* columbite-type magnesium metavanadate, O_i: r2SCAN with HSE06 band edges (remark: further charges may be stable) emission FWHM at room temperature for electron capture in charge state +1 0.69 eV